Computed values

Calculations on C9H8Br2O3 in P21 with r²SCAN+rVV10 yield an average Bader volume of C of 8.5 Å³, an average Bader volume of H of 5.6 Å³, an average Bader volume of O of 16.0 Å³ and an average Bader volume of Br of 32.7 Å³.
With r²SCAN+rVV10, we obtain for Cu₂InTe₃ in Imm2 an average Bader volume of Cu of 16.6 Å³, an average Bader volume of In of 24.2 Å³ and an average Bader volume of Te of 36.5 Å³.
Calculations on AlV₂Te₄ in Fd3̄m with r²SCAN+rVV10 yield an average Bader volume of Al of 8.9 Å³, an average Bader volume of V of 12.7 Å³ and an average Bader volume of Te of 38.6 Å³.
Calculations on TlNiPu2S4 in Cmcm with r2SCAN meta-GGA yield an average Bader volume of Tl of 29.4 Å³, an average Bader volume of Ni of 12.9 Å³, an average Bader volume of Pu of 20.3 Å³ and an average Bader volume of S of 26.4 Å³.
Calculations on La₃Au₂ in I4/mmm with r2SCAN meta-GGA yield an average Bader volume of La of 27.4 Å³ and an average Bader volume of Au of 32.5 Å³.
With r2SCAN meta-GGA, we obtain for Y2AuGe2 in C2/m an average Bader volume of Y of 16.5 Å³, an average Bader volume of Au of 25.3 Å³ and an average Bader volume of Ge of 24.4 Å³.
With r²SCAN+rVV10, we obtain for Sr₄SnBiO in Cmcm an average Bader volume of Sr of 20.9 Å³, an average Bader volume of Sn of 58.3 Å³, an average Bader volume of Bi of 58.2 Å³ and an average Bader volume of O of 17.5 Å³.
With r²SCAN+rVV10, we obtain for CsAuPaTe3 in Cmcm an average Bader volume of Cs of 37.9 Å³, an average Bader volume of Au of 26.4 Å³, an average Bader volume of Pa of 22.7 Å³ and an average Bader volume of Te of 42.1 Å³.
With r2SCAN meta-GGA, we obtain for La₃Ga₂Al₃ in Cmcm an average Bader volume of La of 25.9 Å³, an average Bader volume of Ga of 31.1 Å³ and an average Bader volume of Al of 22.8 Å³.
With r2SCAN meta-GGA, we obtain for YPd3Ge2 in C2/m an average Bader volume of Y of 15.6 Å³, an average Bader volume of Pd of 18.7 Å³ and an average Bader volume of Ge of 16.8 Å³.
Calculations on Sr₂InRhO₆ in Fm3̄m with r2SCAN meta-GGA yield an average Bader volume of Sr of 16.7 Å³, an average Bader volume of In of 10.3 Å³, an average Bader volume of Rh of 9.7 Å³ and an average Bader volume of O of 12.9 Å³.
Calculations on V₅Si₄ in P4₁2₁2 with r2SCAN meta-GGA yield an average Bader volume of V of 10.4 Å³ and an average Bader volume of Si of 16.6 Å³.
Calculations on La₆P₅F in C2/m with r²SCAN+rVV10 yield an average Bader volume of La of 23.1 Å³, an average Bader volume of P of 31.8 Å³ and an average Bader volume of F of 17.4 Å³.
Calculations on Cu₂P₈Se₃Br₂ in Pbcm with r²SCAN+rVV10 yield an average Bader volume of Cu of 14.6 Å³, an average Bader volume of P of 20.9 Å³, an average Bader volume of Se of 30.6 Å³ and an average Bader volume of Br of 34.9 Å³.
With r²SCAN+rVV10, we obtain for NaPbYO₃ in P2₁/m an average Bader volume of Na of 9.2 Å³, an average Bader volume of Pb of 22.8 Å³, an average Bader volume of Y of 12.5 Å³ and an average Bader volume of O of 16.5 Å³.
With r2SCAN meta-GGA, we obtain for Pr3Rh4Pb13 in Pm-3n an average Bader volume of Pr of 23.1 Å³, an average Bader volume of Rh of 20.9 Å³ and an average Bader volume of Pb of 27.7 Å³.
With r2SCAN meta-GGA, we obtain for K₇Ta(SO₄)₆ in R3̄ an average Bader volume of K of 20.4 Å³, an average Bader volume of Ta of 9.0 Å³, an average Bader volume of S of 3.7 Å³ and an average Bader volume of O of 17.7 Å³.
With r²SCAN+rVV10, we obtain for CsRhTe₂ in R3̄m an average Bader volume of Cs of 36.4 Å³, an average Bader volume of Rh of 18.8 Å³ and an average Bader volume of Te of 33.2 Å³.
With r2SCAN meta-GGA, we obtain for BiZnO3 in R3 an average Bader volume of Bi of 15.2 Å³, an average Bader volume of Zn of 9.6 Å³ and an average Bader volume of O of 12.9 Å³.
With r²SCAN+U, we obtain for KTlCu₂F₆ in I422 an average Bader volume of K of 18.2 Å³, an average Bader volume of Tl of 24.2 Å³, an average Bader volume of Cu of 8.9 Å³ and an average Bader volume of F of 13.0 Å³.
Calculations on SrCaRhP in Amm2 with r2SCAN meta-GGA yield an average Bader volume of Sr of 20.3 Å³, an average Bader volume of Ca of 15.4 Å³, an average Bader volume of Rh of 30.9 Å³ and an average Bader volume of P of 30.3 Å³.
With r2SCAN meta-GGA, we obtain for Sr₂Ir₃PdSn₄ in P4̄m2 an average Bader volume of Sr of 18.8 Å³, an average Bader volume of Ir of 27.6 Å³, an average Bader volume of Pd of 21.9 Å³ and an average Bader volume of Sn of 20.9 Å³.
With r2SCAN meta-GGA, we obtain for hexagonal Nb₅Ge₃ an average Bader volume of Nb of 15.9 Å³ and an average Bader volume of Ge of 18.6 Å³.
With r²SCAN+rVV10, we obtain for Bi₅Nb₃O₁₅ in Pnc2 an average Bader volume of Bi of 18.9 Å³, an average Bader volume of Nb of 9.3 Å³ and an average Bader volume of O of 13.4 Å³.
Calculations on Ca₁₂Cu₆Al in Im3̄ with r2SCAN meta-GGA yield an average Bader volume of Ca of 18.6 Å³, an average Bader volume of Cu of 37.8 Å³ and an average Bader volume of Al of 68.8 Å³.
With r2SCAN meta-GGA, we obtain for Sc10B2Cl15 in P-1 an average Bader volume of Sc of 10.9 Å³, an average Bader volume of B of 21.4 Å³ and an average Bader volume of Cl of 28.2 Å³.
Calculations on BaLa2RuO7 in P21/c with r2SCAN meta-GGA yield an average Bader volume of Ba of 22.4 Å³, an average Bader volume of La of 17.7 Å³, an average Bader volume of Ru of 9.2 Å³ and an average Bader volume of O of 13.0 Å³.
Calculations on CaTaGe₃ in P6₃/mmc with r2SCAN meta-GGA yield an average Bader volume of Ca of 14.0 Å³, an average Bader volume of Ta of 16.4 Å³ and an average Bader volume of Ge of 23.6 Å³.
Calculations on Ca₄Mg₃ in P6/mmm with r2SCAN meta-GGA yield an average Bader volume of Ca of 27.5 Å³ and an average Bader volume of Mg of 41.7 Å³.
Calculations on TaPd₈Au₂ in C2/m with r2SCAN meta-GGA yield an average Bader volume of Ta of 12.5 Å³, an average Bader volume of Pd of 15.4 Å³ and an average Bader volume of Au of 17.5 Å³.
Calculations on EuZn₅ in P6/mmm with r2SCAN meta-GGA yield an average Bader volume of Eu of 20.1 Å³ and an average Bader volume of Zn of 17.0 Å³.
Calculations on MgPtPuO₆ in P3̄1c with r2SCAN meta-GGA yield an average Bader volume of Mg of 4.9 Å³, an average Bader volume of Pt of 12.2 Å³, an average Bader volume of Pu of 13.8 Å³ and an average Bader volume of O of 12.7 Å³.